Simulation summary

GaVBr4 (C2/m); r2SCAN+U+rVV10; maximum spin moment within an atomic sphere: 2.52 Bohr magnetons; relative energy of the lowest-lying non-altermagnetic spin structure (lowest altermagnet taken as zero): -112 meV per magnetic atom
TiSe (P21/m); r2SCAN+rVV10; PDOS(E_F) of titanium 3d orbitals per eV per atom of Ti: 0.85; PDOS(E_F) of selenium 4p orbitals per eV per atom of Se: 0.078
cubic perovskite CsCdF3 (Pm-3m, no. 221); hybrid DFT (HSE06); high-frequency dielectric constant ε_∞: 2.42; refraction index: 1.56; birefringence: 0.000; sub-bandgap reflectance: 0.047; clamped-ion polarisability: 6.88 Å³ per formula unit
C40 NbSi2; DFT (r2SCAN); ΔH_f: -0.54 eV per atom [experiment: formation enthalpy = -138.1 kJ/mol (hexagonal, 298 K)]
hexagonal TaB2, (11-22) face; DFT (r2SCAN); γ_surf: 1.71 J m-2
FrMoF6 (Immm); r2SCAN+U; E_above_hull: 0.0 meV/atom; calculated density: 2.90 g/cm³; ΔE_f with SOC: -2.814 eV per atom
Ca1 Ir1 Pd1 Si2 (I-4m2, no. 119); DFT (r2SCAN); volume-specific absorption cross-section σ_abs/V of a small sphere in H₂O (400–700 nm): 25 μm²/μm³; volume-specific absorption cross-section σ_abs/V of a small sphere in H₂O (700–1350 nm): 5.4 μm²/μm³
C14H16Cl2N2O6 (P-1); r2SCAN+rVV10 shifted to the HSE06 gap; n (λ = 589 nm, E at 22° to b): 1.54; refractive index at 589 nm for light polarized at 48° to a: 1.79; 589 nm refractive index for polarization 43° off the c-axis: 2.19
a-B60N30C10 (2.279 g/cc); r2SCAN+rVV10 (remark: a learned potential made the glass; this method failed its lab check; its conductivities tend to be low); thermal conductivity at 600 K from Allen-Feldman theory: 2.26 W/(m·K)
C1 Hf2 (P42/mnm, no. 136); DFT (PBEsol); ρ × λ parallel to the c axis: 10.39 10⁻¹⁶ Ω m²
CeH2CP2O6 (C2/m, no. 12); r2SCAN+U; elastic constant C46: 5.1 GPa
Sr2AgIn3 (Cm); DFT (r2SCAN); Drude plasma frequency: 3.40 eV; root mean square (RMS) electron velocity on the Fermi surface: 4.96 ×10⁵ m/s; ρλ: 24.0 ×10⁻¹⁶ Ω m²; lowest Drude plasma frequency: 2.79 eV; maximum plasma energy ħω_p: 4.04 eV; figure of merit ρλ along the optimal transport axis: 18.4 ×10⁻¹⁶ Ω m²